With PBEsol, we obtain for HfSiC2 [R3m, #160] (-0.5% (0001) biaxial strain) an elastic constant C11 of 300.2 GPa, an elastic constant C12 of 103.1 GPa, an elastic constant C13 of 101.1 GPa, an elastic constant C33 of 381.8 GPa and an elastic constant C44 of -22.23 GPa.